Task: estimate the DFT-r2SCAN result for InPd3Sc4 (R-3m).
Answer: unit cell volume (hexagonal axes, 24 atoms) 455.3 Å³

Task: estimate the r2SCAN+rVV10 result for HgAg2SeI2 (Cmc2_1).
Answer: unit cell volume 763.4 Å³, number of atoms in the cell 24 and volume per atom 31.81 Å³

Task: estimate the DFT-r2SCAN result for ScRhH3 (Cmcm).
Answer: unit cell volume (20 atoms) 173.8 Å³

Q: What does DFT-PBEsol give for PbMnCa (P4/nmm) (remark: not the ground state)?
A: The unit cell volume is 149.1 Å³ and the number of atoms in the cell is 6.

Q: What does r2SCAN+D3(BJ) give for Hf3TiO8 (Immm)?
A: The unit cell volume is 286.6 Å³ and the number of formula units Z is 2.

Task: estimate the r2SCAN+D4 result for triniobium octabromide (P3m1).
Answer: unit cell volume 293.7 Å³ and number of formula units Z 1

Q: What does DFT-PBEsol give for fluorite-type Sn2Pt (Fm-3m)?
A: The unit cell volume is 269.4 Å³ and the number of atoms in the cell is 12.

Q: What does DFT-r2SCAN give for Pt2Ni12Ge7 (P-6)?
A: The unit cell volume is 256.6 Å³, the number of formula units Z is 1 and the volume per atom is 12.22 Å³.